Calculated properties

* beta-Zn3(PO4)2 [P21/c]: r2SCAN+rVV10 bulk modulus 114 GPa
* Ni2LaSi [#166]: DFT (r2SCAN) colour CIELAB (L*) 79, colour CIELAB (a*) 3, colour CIELAB (b*) 7, colour CIELAB (C*) 7
* In2RhCo3Ti2 [#224]: DFT (PBEsol) volume 14 Å³ per atom
* L12 Fe3Al [Pm-3m], (111) surface, ending in Fe3Al over Fe3Al: DFT (r2SCAN) moment within spheres of topmost atoms (Fe) 2.79 μB